Calculated properties

crystal & symmetry & theory & cell volume V [Å³] & number of atoms in the cell \\
\hline
Nd2Mn3FeGe4 & P-4m2 & DFT-PBE & 174.9 & 10 \\